DFT results

compound & space group & case & functional & remark & result \\
\hline
FrKMnBr4 & P21/m & - & r2SCAN+U+rVV10 & - & T$_{CW}$ -5.2 K \\
Ac$_{2}$FeAlO$_{6}$ & Fm$\bar{3}$m & - & r2SCAN+U & - & magnetic moment 0.00 Bohr magnetons per atom \\
MoMn2Ga & Fm-3m & - & r2SCAN+rVV10 & doubtful & density of states within about 0.2 eV of the Fermi energy 0.456 states/eV per atom; average v$_{F}$ 3.617 10⁵ m/s; spin polarization near E$_{F}$ -24.09 %; largest on-site spin moment 3.451 μB \\
(010) Tl$_{2}$Cu$_{2}$ZrS$_{4}$ surface & C2/m & slab thickness = 7.4 Å & HSE06 & - & surface energy σ 0.36 J/m² \\